{"compound": "RbOCN (rubidium cyanate)", "space_group": "P4mm", "method": "r²SCAN", "density [g/cm³]": 2.77, "cohesive energy [eV/atom]": 5.06}
{"compound": "Li2Ba2Ir2O9", "space_group": "P-3m1", "method": "r²SCAN", "density [g/cm³]": 6.81, "energy above competing phases [meV/atom]": 61, "cohesive energy [eV/atom]": 4.86}
{"compound": "CsSb2I7", "space_group": "Fmm2", "method": "r2SCAN+rVV10", "density [g/cm³]": 4.80, "energy above competing phases [meV/atom]": 65, "cohesive energy [eV/atom]": 2.27}
{"compound": "BaPb3S4", "space_group": "Pm-3m", "method": "r2SCAN+rVV10", "density [g/cm³]": 6.61, "energy above competing phases [meV/atom]": 17, "cohesive energy [eV/atom]": 4.06}
{"compound": "Rb2NiF6", "space_group": "Fm-3m", "method": "r²SCAN", "density [g/cm³]": 3.84, "energy above competing phases [meV/atom]": -119, "cohesive energy [eV/atom]": 3.77}
{"compound": "K2InCrCl6", "space_group": "R-3m", "method": "r2SCAN+U", "density [g/cm³]": 2.53, "energy above competing phases [meV/atom]": 70}
{"compound": "Ca2N (dicalcium nitride)", "space_group": "P-3m1", "method": "r²SCAN", "density [g/cm³]": 2.17, "energy above competing phases [meV/atom]": -77, "cohesive energy [eV/atom]": 3.88, "states at Fermi level [per eV per atom]": 0.25}
{"compound": "Li8SnB", "space_group": "R-3m", "method": "PBE", "density [g/cm³]": 1.84, "cohesive energy [eV/atom]": 2.34, "states at Fermi level [per eV per atom]": 0.29}
{"compound": "Sc2ZrO5", "space_group": "P-1", "method": "r²SCAN", "density [g/cm³]": 4.62, "energy above competing phases [meV/atom]": 35, "cohesive energy [eV/atom]": 7.27}
{"compound": "Y3AlC3", "space_group": "Pmma", "method": "r2SCAN+rVV10", "density [g/cm³]": 4.39, "energy above competing phases [meV/atom]": -10, "cohesive energy [eV/atom]": 6.23, "states at Fermi level [per eV per atom]": 0.29}
{"compound": "LiCrTe2", "space_group": "P-3m1", "method": "r2SCAN+rVV10", "density [g/cm³]": 5.65, "energy above competing phases [meV/atom]": -20, "cohesive energy [eV/atom]": 3.34}
{"compound": "Ge3Te2Se", "space_group": "P3m1", "method": "r2SCAN+D4", "density [g/cm³]": 5.81}
{"compound": "MnZrF6 (manganese hexafluorozirconate)", "space_group": "P63/mmc", "observed": "MnZrF6 (cubic, ordered ReO3 type, Fm-3m): density = 3.177 g/cm³ (X-ray density)", "method": "r²SCAN", "density [g/cm³]": 3.10, "cohesive energy [eV/atom]": 5.36}
{"compound": "AlO(OH) (aluminium oxyhydroxide)", "space_group": "R3m", "observed": "AlO(OH) (diaspore, Pnma): density = 3.44 g/cm³ (printed as specific gravity)", "method": "r2SCAN+rVV10", "density [g/cm³]": 3.19, "energy above competing phases [meV/atom]": 28, "cohesive energy [eV/atom]": 5.47}
{"compound": "SrSbS2F", "space_group": "P21/m", "method": "r2SCAN+rVV10", "density [g/cm³]": 4.45, "energy above competing phases [meV/atom]": 12, "cohesive energy [eV/atom]": 4.34}
{"compound": "PtGaSi", "space_group": "F-43m", "method": "r²SCAN", "density [g/cm³]": 9.73, "energy above competing phases [meV/atom]": 25, "cohesive energy [eV/atom]": 4.93, "states at Fermi level [per eV per atom]": 0.35}
{"compound": "H2SeO4", "space_group": "P212121", "observed": "density = 3 g/cm³", "method": "r2SCAN+D4", "density [g/cm³]": 3.11, "energy above competing phases [meV/atom]": 19}
{"compound": "KH2AsO4 (KDA)", "space_group": "Cc", "observed": "KH2AsO4 (I-42d): density = 2.87 g/cm³ (single crystal)", "method": "r2SCAN+rVV10", "density [g/cm³]": 2.95, "energy above competing phases [meV/atom]": -27, "cohesive energy [eV/atom]": 4.01}
{"compound": "NaBiNi2O6", "space_group": "P312", "method": "r2SCAN+U", "density [g/cm³]": 5.55, "energy above competing phases [meV/atom]": 79}
{"compound": "Co2Cu", "space_group": "R-3m", "method": "r²SCAN", "density [g/cm³]": 9.17, "cohesive energy [eV/atom]": 4.39, "states at Fermi level [per eV per atom]": 0.43}
{"compound": "(PCl4)(TeCl5)", "space_group": "P4/n", "method": "r2SCAN+D4", "density [g/cm³]": 2.48, "energy above competing phases [meV/atom]": 18}
{"compound": "NaBaOsH7", "space_group": "C2221", "method": "PBEsol", "density [g/cm³]": 4.82}
{"compound": "RbPt4Ge2", "space_group": "R-3m", "method": "r²SCAN", "density [g/cm³]": 11.45, "cohesive energy [eV/atom]": 4.90, "states at Fermi level [per eV per atom]": 0.35}
{"compound": "Na2Lu8Au9", "space_group": "I4/mmm", "method": "r2SCAN+rVV10", "density [g/cm³]": 12.86, "energy above competing phases [meV/atom]": 28, "cohesive energy [eV/atom]": 4.66, "states at Fermi level [per eV per atom]": 0.43}
{"compound": "SrTaN2", "space_group": "P63/mmc", "method": "r²SCAN", "density [g/cm³]": 9.39, "cohesive energy [eV/atom]": 5.94, "states at Fermi level [per eV per atom]": 0.298}
{"compound": "ZrSc3N4", "space_group": "Pm-3m", "method": "PBEsol", "density [g/cm³]": 5.178, "mean distance to the nearest neighbour [Å]": 2.245, "lattice constant a [Å]": 4.489, "mean distance from Zr to its 6 nearest neighbours [Å]": 2.245, "mean distance from Sc to its 6 nearest neighbours [Å]": 2.245}
{"compound": "Li5SrYbBi3", "space_group": "I4mm", "method": "r2SCAN+rVV10", "density [g/cm³]": 6.45, "cohesive energy [eV/atom]": 2.79}
{"compound": "Ca2ReTcO6", "space_group": "P-1", "method": "r²SCAN", "density [g/cm³]": 6.57, "cohesive energy [eV/atom]": 5.88}
{"compound": "Ba3YBi2", "space_group": "P4/mmm", "system": "spin-restricted", "method": "r²SCAN", "density [g/cm³]": 6.16, "cohesive energy [eV/atom]": 3.38, "states at Fermi level [per eV per atom]": 0.957}
{"compound": "Bi2O2ICl", "space_group": "P4mm", "method": "r2SCAN+rVV10", "density [g/cm³]": 7.86, "energy above competing phases [meV/atom]": 12, "cohesive energy [eV/atom]": 3.55}
{"compound": "CsCuF6", "space_group": "R-3", "method": "r²SCAN", "density [g/cm³]": 3.94, "energy above competing phases [meV/atom]": 23, "cohesive energy [eV/atom]": 2.88}
{"compound": "Y6Ni8Zn15", "space_group": "Fm-3m", "method": "r²SCAN", "density [g/cm³]": 7.20, "energy above competing phases [meV/atom]": 47, "cohesive energy [eV/atom]": 3.27, "states at Fermi level [per eV per atom]": 0.47}